crystal	space group	functional	remark	result
Mg4Pd2Ag	R-3m	DFT-r2SCAN	metallic, and in good metals electrons carry most of the heat	bulk over shear modulus 2.58; longitudinal sound speed 4.52 km/s; transverse sound speed 2.28 km/s; mean sound speed 2.56 km/s; Debye temperature 290 K; minimum lattice thermal conductivity 0.73 W/(m K)
Cd4ZnHgS6	P1	B3LYP	-	calculated smallest direct gap 2.194 eV
In0.4375Ga0.5625As/In0.5625Ga0.4375As0.9375P0.0625 on InP(001)	-	HSE06+SOC	-	electron barrier from the first layer into the second -0.011 eV; hole barrier from the first layer into the second 0.043 eV; calculated first layer's gap 0.627 eV; calculated second layer's gap 0.659 eV
Ba3Ga3N5	P-1	DFT-r2SCAN	-	elastic constant (C24) -0.8 GPa; elastic constant (C25) 2.3 GPa; elastic constant (C26) 12.3 GPa; elastic constant (C34) 7.5 GPa; elastic constant (C35) -15.3 GPa; elastic constant (C36) -0.8 GPa
RhAsP	P2₁/c	DFT-r2SCAN	-	bulk over shear modulus 1.55; longitudinal sound speed 6.54 km/s; transverse sound speed 3.85 km/s; mean sound speed 4.27 km/s; Debye temperature 501 K; minimum lattice thermal conductivity 1.2 W/(m K)
Tb₅Mn₂O₁₂	C2/m	r2SCAN+U	4f levels left out	net moment without 4f moments 5 μB per formula unit; magnetisation without 4f moments 0.24 T; spin polarisation at Fermi level percent without 4f moments 98
La₂CoZnIn	P4/mmm	DFT-r2SCAN	-	interband ε2 (0.5 eV) 62; interband ε2 (0.75 eV) 55; interband ε2 (1 eV) 42; interband ε2 (1.25 eV) 38; interband ε2 (1.5 eV) 23; interband ε2 (2 eV) 15
Li₂ThP₂	P3̄m1	DFT-r2SCAN	-	formation energy -1.23 eV per atom
AlPaVO₆	P312	DFT-r2SCAN	-	effective density of valence states at 300 K 1.5e+20 per cm³; distance to the next valence band of its spin 0.02 eV; distance to the valence top of the other spin 1.82 eV
La2FeGaC	P4/mmm	PET-OMat-S (machine-learned potential)	without LO-TO splitting	highest zone-center phonon 641 cm⁻¹
Ag₈In₂Ga₃	P2/m	DFT-r2SCAN	-	mean Bader charge (Ag) -0.14 e; mean Bader charge (In) 0.27 e; mean Bader charge (Ga) 0.20 e
CuTaS₃	Pnma	DFT-r2SCAN	-	energy above hull 0.0 meV/atom; cohesive energy 5.06 eV/atom; density 5.68 g/cm³; formation energy with spin-orbit coupling -0.916 eV/atom